First-principles data

## Ba$_{2}$Mg$_{2}$As$_{2}$S (R-3m)
r2SCAN+rVV10 results
volume of the unit cell (hexagonal axes): 596.6 Å³
number of atoms in the cell: 21
volume per atom: 28.41 Å³

## LaRhGe (Pnma)
r2SCAN results
volume of the unit cell: 244.9 Å³
number of formula units Z: 4
volume per atom: 20.41 Å³

## rocksalt tin telluride (Fm-3m)
LDA results
volume of the unit cell (Z = 4): 242.1 Å³

## MoRuSi (F-43m)
r2SCAN results
volume of the unit cell (Z = 4): 193.6 Å³
volume per atom: 16.13 Å³

## rhombohedral Ba2AsBr (No. 166)
r2SCAN results
volume of the unit cell (hexagonal axes): 467.8 Å³
number of atoms in the cell: 12

## GeSiN$_{2}$S (R-3m)
r2SCAN+rVV10 results
volume of the unit cell (hexagonal axes): 381.6 Å³
number of formula units Z: 6
volume per atom: 12.72 Å³

## In$_{2}$NP (P-6m2)
rev-vdW-DF2 results
volume of the unit cell (Z = 1): 99.40 Å³
volume per atom: 24.85 Å³

## Cd$_{4}$ZnHgSe$_{6}$ (Cm)
PET-OMAD-S (machine-learned potential) results
volume of the unit cell: 653.0 Å³
number of formula units Z: 2

## Ti$_{6}$AlPb (P-6m2)
r2SCAN results
volume of the unit cell: 140.5 Å³
number of atoms in the cell: 8
volume per atom: 17.56 Å³

## Cu$_{2}$ZnSiSeSTe$_{2}$ (Cm)
r2SCAN+D3(BJ)-ATM results
volume of the unit cell (16 atoms): 361.2 Å³

## mercuric fluoride (Pnma)
PET-MAD-S 1.6 (machine-learned potential) results
volume of the unit cell: 156.3 Å³
number of atoms in the cell: 12

## BeHg$_{4}$Se$_{3}$S$_{2}$ (Imm2)
SG4 results
volume of the unit cell: 494.6 Å³
number of atoms in the cell: 20